DFT results

formula  space group  case  functional  longest distance from W to its first shell of neighbours [Å]  strain normal to the (100) plane [%]
ordered W₀.₅Mo₀.₅Si₂  P2, #3  +0.5% biaxial strain parallel to (100)  DFT-PBEsol  2.664  -0.244